{"compound": "FeAlO3", "space_group": "R3c", "method": "r2SCAN meta-GGA", "unit cell volume (hexagonal axes) [Å³]": 276.6, "number of atoms in the cell": 30}